{"compound": "hexagonal yttrium cobalt silicide (Y2Co12Si7)", "space_group": "P-6", "method": "r2SCAN", "magnetic moment [μB per atom]": 0.18}
{"compound": "α-W (110) on tetragonal HfO2 (001), coincidence cell 3", "method": "r2SCAN+rVV10", "remark": "this method failed a lab check: work of separation", "work of separation [J/m²]": 2.16}
{"compound": "Ca3Ag", "space_group": "P-6m2", "method": "MACE-MPA-0 (machine-learned potential)", "lowest optical phonon at the zone centre (negative if imaginary) [cm⁻¹]": 57.95}
{"compound": "Rb2OsBr4Cl2", "space_group": "C2/m", "method": "r2SCAN+rVV10", "volume [Å³ per atom]": 29.7}
{"compound": "monoclinic Hf2ZrNiPd3As4", "space_group": "Pm", "system": "CB electrons", "method": "r2SCAN+SOC", "remark": "The undoped crystal's own electrons and holes change the coefficient by 10 μV/K or more up to 10²¹ per cm³ at 300 K, up to 10²¹ at 600 K and up to 10²¹ at 900 K, and the second set's often at heavier doping and lower temperature too. Those values hang on the overlap, and on giving electrons and holes the same relaxation time. r2SCAN can close a real gap. HSE06 gives these bands no gap", "Seebeck coefficient at 600 K (doping 1e+18 per cm³) [μV/K]": -3, "Seebeck coefficient at 600 K (doping 1e+19 per cm³) [μV/K]": -4, "Seebeck coefficient at 600 K (doping 1e+20 per cm³) [μV/K]": -10, "Seebeck coefficient at 600 K (doping 1e+21 per cm³) [μV/K]": -42}
{"compound": "monoclinic W2Mo3S9Se", "space_group": "Cm", "method": "PET-OMat-S+D3(BJ) (machine-learned potential)", "remark": "without LO-TO splitting", "highest zone-center phonon [cm⁻¹]": 442}
{"compound": "cubic PaPd6Sn intermetallic", "space_group": "Fm-3m", "method": "r2SCAN", "magnetic moment [μB per atom]": 0.00}
{"compound": "triclinic C16H11N3", "space_group": "P-1", "method": "r2SCAN+rVV10", "bulk modulus [GPa]": 12}
{"compound": "tetragonal zirconium platinum indium antimonide (Zr2Pt2InSb)", "space_group": "I-42d", "system": "valence-band holes", "method": "r2SCAN+SOC", "remark": "The undoped crystal's own electrons and holes change the coefficient by 10 μV/K or more up to 10¹⁹ per cm³ at 900 K, and the second set's often at heavier doping and lower temperature too. Those values hang on the gap, and on giving electrons and holes the same relaxation time. HSE06 gives these bands a gap of 1.16 eV", "Seebeck coefficient at 300 K (doping 1e+18 per cm³) [μV/K]": 559, "Seebeck coefficient at 300 K (doping 1e+19 per cm³) [μV/K]": 362, "Seebeck coefficient at 300 K (doping 1e+20 per cm³) [μV/K]": 176, "Seebeck coefficient at 300 K (doping 1e+21 per cm³) [μV/K]": 49}
{"compound": "rhombohedral gold rhodium selenide (AuRhSe2)", "space_group": "R-3m", "method": "r2SCAN", "mean Bader charge (Au) [e]": 0.04, "mean Bader charge (Rh) [e]": 0.38, "mean Bader charge (Se) [e]": -0.21}
{"compound": "SrCaFe2As2F2", "space_group": "P4mm", "system": "at 600 K", "method": "r2SCAN", "frequency below which heat is carried (50%) [cm-1]": 62, "frequency below which heat is carried (90%) [cm-1]": 199}
{"compound": "monoclinic LaGeN2", "space_group": "C2/c", "method": "r2SCAN", "electron mass (at 4° from the normal to the ab plane) [m_e]": 0.38, "electron mass (at 4° from a) [m_e]": 0.70, "electron mass (along b) [m_e]": 0.89}
{"compound": "monoclinic niobium palladium telluride (Nb2PdTe6)", "space_group": "C2/m", "method": "r2SCAN+rVV10", "volume [Å³ per atom]": 27.3}
{"compound": "monoclinic cesium barium copper bromide (CsBaCuBr4)", "space_group": "P2_1/m", "method": "r2SCAN+rVV10", "energy above hull [meV/atom]": 8, "cohesive energy [eV/atom]": 3.65, "density [g/cm³]": 4.70}
{"compound": "YCo(CN)6", "space_group": "P63/mmc", "method": "r2SCAN", "field gradient Vzz (C) [×10²¹ V/m²]": -5.65, "field gradient's asymmetry (C)": 0.05, "field gradient Vzz (N) [×10²¹ V/m²]": -5.36, "field gradient's asymmetry (N)": 0.01, "quadrupole coupling size (N) [MHz]": 2.65, "highest NQR line (N) [MHz]": 1.99}
{"compound": "Ta5W2", "space_group": "C2/m", "system": "-0.5% biaxial strain in the (001) plane", "method": "PBEsol", "theoretical band gap [eV]": 0.00}
{"compound": "P4/nmm LaOF(101) on monolayer InSe", "method": "r2SCAN+rVV10", "remark": "this method missed its lab check", "electronic permittivity of the film along the normal": 3.41}
{"compound": "YCo2GeB", "space_group": "I4mm", "method": "r2SCAN", "interband ε2 (3 eV)": 12, "interband ε2 (5 eV)": 7.2}
{"compound": "MgScGe2", "space_group": "P4/mmm", "method": "r2SCAN", "volume [Å³ per atom]": 18.4}
{"compound": "trigonal Y4Ag3Au2 intermetallic", "space_group": "P-3m1", "method": "r2SCAN", "states at the Fermi level [per eV per atom]": 0.71}
{"compound": "tetragonal SrZn2Bi2 intermetallic", "space_group": "I4/mmm", "method": "r2SCAN+rVV10", "plasma frequency [eV]": 6.00, "rms Fermi velocity [×10⁵ m/s]": 12.4, "resistivity times mean free path [×10⁻¹⁶ Ω m²]": 18.4, "lowest plasma frequency [eV]": 1.51, "highest plasma frequency [eV]": 7.27, "resistivity times mean free path along best axis [×10⁻¹⁶ Ω m²]": 12.8}
{"compound": "akimotoite (MgSiO3)", "space_group": "R-3", "method": "r2SCAN", "field gradient Vzz (O) [×10²¹ V/m²]": -5.97, "field gradient's asymmetry (O)": 0.74, "quadrupole coupling size (O) [MHz]": 3.69, "highest NQR line (O) [MHz]": 1.02}
{"compound": "Bi2Po3", "space_group": "C2/m", "method": "r2SCAN+D4", "volume [Å³ per atom]": 37.6}
{"compound": "monoclinic rubidium neptunium selenide (Rb2NpSe3)", "space_group": "C2/m", "method": "r2SCAN+rVV10", "bulk modulus [GPa]": 32}
{"compound": "tetragonal chromium beryllium boride (Cr5BeB4)", "space_group": "P4/m", "method": "r2SCAN", "density [g/cm³]": 6.12, "energy above competing phases [meV/atom]": 16, "cohesive energy [eV/atom]": 4.96, "states at Fermi level [per eV per atom]": 0.26}
{"compound": "monoclinic Cr2OSe", "space_group": "P2_1/m", "method": "r2SCAN", "field gradient Vzz (O) [×10²¹ V/m²]": 1.08, "field gradient's asymmetry (O)": 0.52, "quadrupole coupling size (O) [MHz]": 0.667, "highest NQR line (O) [MHz]": 0.191, "field gradient Vzz (Se) [×10²¹ V/m²]": -5.52, "field gradient's asymmetry (Se)": 0.40}
{"compound": "zinc blende GaP", "system": "diffusion of Ga-site Be via Ga vacancies, q = -4", "method": "r2SCAN", "remark": "The guest and the vacancy have formal charges of one sign, so they may repel, and be kept together only by the definition", "migration barrier (in all three dimensions) [eV]": 2.16, "top of the highest hop in which the guest moves [eV]": 2.16}
{"compound": "CsEuAsS3", "space_group": "P21/c", "method": "r2SCAN+rVV10", "bulk modulus [GPa]": 26}
{"compound": "rhombohedral La6RuRh intermetallic", "space_group": "R-3", "method": "r2SCAN", "width of hyperbolic range [eV]": 0.00, "mean interband ε2 from 800 to 2500 nm": 38}
{"compound": "rhombohedral Sb8Se9", "space_group": "R-3m", "method": "r2SCAN+D3(BJ)", "theoretical band gap [eV]": 0.00}
{"compound": "La4PtSeS2", "space_group": "Imma", "system": "Imma order with 46% unlike pairs", "method": "PET-MAD-S 1.6 (machine-learned potential)", "volume [Å³ per atom]": 26.9}
{"compound": "tetragonal Yb(NH2)2", "space_group": "I4_1/amd", "method": "r2SCAN", "mean Bader basin volume (Yb) [Å³]": 15.4, "mean Bader basin volume (N) [Å³]": 16.9, "mean Bader basin volume (H) [Å³]": 4.8}